At the HSE06 level, orthorhombic GaAl2B2N5 in #44 shows a calculated band gap of 4.0 eV.
At the HSE06 level, orthorhombic Ca2ZnNi2 in #71 shows a minimum optical phonon frequency ω_min at the Γ point (imaginary modes negative) of 93.84 cm^-1.
According to r2SCAN, cubic MnCo2 in #227 has a wavelength of the dip in R(λ) of 610 nm and a reflectivity at the dip of 56 %.
At the r2SCAN level, tetragonal tricadmium silicate in #129 shows a calculated band gap of 1.6 eV.
At the HSE06 level, monoclinic Tl2Ta2(HP5O16)(PO4)2 in #11 shows a calculated band gap of 4.3 eV.
At the r2SCAN level, rhombohedral Ni3PtAl4 in #146 shows an occupation n_3d per Ni atom of 8.9, an occupied Ni 3d band centre relative to E_F of -1.97 eV, an occupation n_5d per Pt atom of 9.0, an occupied Pt 5d band centre relative to E_F of -4.47 eV, an occupation n_3p per Al atom of 2.3 and an occupied Al 3p band centre relative to E_F of -4.18 eV.
At the r2SCAN level, monoclinic Ag2Cr2RhS6 in #12 shows a net magnetization of 0.26 T and a spin polarization at the Fermi level of 96 %.
According to HSE06, CaLa4Si3O13 in P63 has a calculated band gap of 6.5 eV.
According to r2SCAN, hexagonal Sc3Ru3BP2 in #189 has an unscreened Drude plasma energy of 2.65 eV, a minimum Drude plasma frequency over polarization directions of 1.08 eV, a lowest plasmon frequency of 21.03 eV, a solar energy absorption of an opaque layer of 46 %, a light transmittance τ_v of a 10 nm layer of 18 % and a hyperbolic bandwidth of 0.15 eV.
According to r2SCAN, hexagonal Co3Si in #194 has a largest site-resolved magnetic moment of 1.43 Bohr magnetons, a net magnetization of 1.09 T, a magnitude of the spin polarisation P at the Fermi energy of 28 % and an energy by which FM order is favored over the best competing order of 15 meV per magnetic atom.
At the r2SCAN level, GaAlSb2 in R3m shows a κ_L along a at 300 K (BTE, r2SCAN) of 42.22 W/(m·K), a κ_L along b at 300 K (r2SCAN, phonon BTE) of 42.22 W/(m·K), a lattice thermal conductivity along the c axis at 300 K (BTE, r2SCAN) of 38.71 W/(m·K), a mean free path above which phonons carry half of the heat at 300 K (Boltzmann transport, r²SCAN) of 847.3 nm, a mean κ_lat at 300 K with no phonon–isotope scattering (r2SCAN phonon BTE) of 41.96 W/(m·K) and a four-phonon contribution to the total scattering rate of heat-carrying phonons at 300 K (BTE, r2SCAN) of 16.7 %.
According to HISS, InLuZn in P-62m (on the lattice of MgLuZn) (remark: doubtful: it relaxed to a cell whose proportions differ from the given one's by over 8%) has a density of states N(E) averaged over approximately E_F ± 0.2 eV of 0.425 states/eV per atom.
According to r2SCAN+rVV10, rhombohedral Cs4BeBi2 in #166 has a density of 4.44 g cm⁻³ and a cohesive energy E_c of 2.16 eV/atom.
At the r2SCAN level, monoclinic Na3Sc2USe6 in #12 shows a density of states effective mass for electrons of 0.81 m_e, a N_c at 300 K of 1.8e+19 cm^-3, an energy separation to the next conduction band of the same spin of 0.31 eV, a ΔE from CBM to opposite-spin CBM of 0.17 eV, a hole effective mass of 4.6 m_e and a hole density-of-states effective mass of 4.5 m_e.
According to r2SCAN, La3Ga8Al3 in Immm has an occupation n_4p per Ga atom of 2.0, an occupied Ga 4p band centre relative to E_F of -3.49 eV, an occupation n_3p per Al atom of 1.9 and an occupied Al 3p band centre relative to E_F of -3.71 eV.
According to r2SCAN, orthorhombic Sr4PtAu3 in #25 has a cell volume per atom of 29 Å³/atom.